Calculated properties

compound & symmetry & functional & result \\
\hline
monoclinic sodium hydrogen selenate (NaHSeO$_{4}$) & #14 & DFT (r2SCAN) & rms displacement at 298 K (Na, a) 0.134 Å; rms displacement at 298 K (Na, b) 0.138 Å; rms displacement at 298 K (Na, c) 0.136 Å; rms displacement at 298 K (H, a) 0.186 Å; rms displacement at 298 K (H, b) 0.147 Å; rms displacement at 298 K (H, c) 0.188 Å \\
orthorhombic Cs$_{2}$MoSe$_{4}$ & #62 & r²SCAN+rVV10 & rms displacement at 298 K (Cs, a) 0.166 Å; rms displacement at 298 K (Cs, b) 0.164 Å; rms displacement at 298 K (Cs, c) 0.170 Å; rms displacement at 298 K (Mo, a) 0.130 Å; rms displacement at 298 K (Mo, b) 0.127 Å; rms displacement at 298 K (Mo, c) 0.133 Å \\